Calculated properties

Calculations on a titanium antisite on the aluminum site in monoclinic Al4TiO8 (space group C2/m) (site 4i at 0.24 0 0.63) with r2SCAN with HSE06 band edges (remark: further charges may be stable; Its formation energy is below zero at every Fermi level, so either the crystal takes up this defect in bulk, or a competing phase that would limit it isn't listed) yield a photoluminescence linewidth at 300 K for recombination of a valence-band hole with the defect in charge state 0 of 0.68 eV.

With r2SCAN with HSE06 band edges, we obtain for nitrogen replacing oxygen in monoclinic Bi2P4O13 (space group C2/c) (site 4e at 0 0.27 0.25) a full width at half maximum of the emission band at 300 K for electron capture at charge 0 of 0.91 eV.